{"compound": "C6H16GaNO", "space_group": "P21", "method": "r²SCAN+rVV10", "electron effective mass along a direction 3° from [100] [m₀]": 1.0, "me* along b [m₀]": 1.1, "effective electron mass at 3° to the ab-plane normal [m₀]": 8.2}